- As1 P3 Pd4 Sr2 (No. 115): DFT-r2SCAN reflectance at 450 nm 31 %, reflectance at 550 nm 59 %, reflectance at 633 nm 63 %, reflectance at 650 nm 65 %
- Ca3 Ge5 O14 Zn1 (No. 150): DFT-r2SCAN zz component of the Ca electric-field-gradient tensor in its principal axis system 2.37 ×10²¹ V/m², (V_xx − V_yy)/V_zz at the Ca site 0.39, magnitude of the Ca quadrupole coupling constant 2.34 MHz, highest pure quadrupole resonance frequency of calcium 0.494 MHz, zz component of the Zn electric-field-gradient tensor in its principal axis system -2.50 ×10²¹ V/m², (V_xx − V_yy)/V_zz at the Zn site 0.00
- Al1 Li2 Se4 Tl1 (No. 82): PET-OMAD-S (machine-learned potential) volume per atom 25 A^3/atom
- Mg1 Pd5 S1 (No. 123): DFT-r2SCAN ω_p 3.22 eV, rms electron group velocity at E_F 4.07 ×10⁵ m/s, ρ_0 × λ 22.2 ×10⁻¹⁶ Ω m², ħω_p,min 2.97 eV, plasma frequency along the direction where it is highest 3.67 eV, resistivity–mean free path product along the best axis 21.0 ×10⁻¹⁶ Ω m²
- B1 Ba3 O12 P3 (No. 73): DFT-HSE06 calculated E_gap 6.9 eV
- Ag1 B2 Cs1 F8 (No. 148): DFT-r2SCAN zz component of the B electric-field-gradient tensor in its principal axis system 0.073 ×10²¹ V/m², (V_xx − V_yy)/V_zz at the B site 0.00, magnitude of the B quadrupole coupling constant 0.072 MHz, highest pure quadrupole resonance frequency of boron 0.036 MHz
- Bi2 O2 S1 (No. 58), holes: r2SCAN + SOC (remark: The undoped crystal's own electrons and holes change the coefficient by 10 μV/K or more up to 10¹⁸ per cm³ at 900 K, and the second set's often at heavier doping and lower temperature too. Those values hang on the gap, and on giving electrons and holes the same relaxation time. r2SCAN usually makes a gap too narrow. HSE06 gives these bands a gap of 1.25 eV) Seebeck coefficient S at T = 900 K and doping concentration 1e+18 cm⁻³ 345 μV/K, Seebeck coefficient S at T = 900 K and doping concentration 1e+19 cm⁻³ 608 μV/K, Seebeck coefficient S at T = 900 K and doping concentration 1e+20 cm⁻³ 419 μV/K, Seebeck coefficient S at T = 900 K and doping concentration 1e+21 cm⁻³ 234 μV/K
- PdIn (Pm-3m): DFT-r2SCAN vibrational Helmholtz free energy at 50 K 18 meV atom⁻¹, vibrational Helmholtz free energy at 100 K 11 meV atom⁻¹, vibrational Helmholtz free energy at 200 K -19 meV atom⁻¹, vibrational Helmholtz free energy at 298 K -60 meV atom⁻¹, vibrational Helmholtz free energy at 600 K -230 meV atom⁻¹, vibrational Helmholtz free energy at 1000 K -516 meV atom⁻¹
- Br6 Mn1 Tc1 (No. 162): r2SCAN+U+rVV10 ⟨V_Bader⟩(Mn) 11.8 Å³, ⟨V_Bader⟩(Tc) 13.7 Å³, ⟨V_Bader⟩(Br) 34.5 Å³
- Ba12 Pd6 Rh1 (No. 148): DFT-r2SCAN Ba 5d PDOS at E_F (states/eV/Ba atom) 0.74, Rh 4d PDOS at E_F (states/eV/Rh atom) 0.15, Pd 4d PDOS at E_F (states/eV/Pd atom) 0.060
- Ge1 Li1 Mn1 Ni1 (No. 216): DFT-r2SCAN formation energy from the elements -0.3 eV/atom
- R32 Ni3Se2(10-11) on C2/m AlNbO4(001): r2SCAN+rVV10 (remark: this method failed a lab check: work of separation) W_sep 0.41 J m⁻²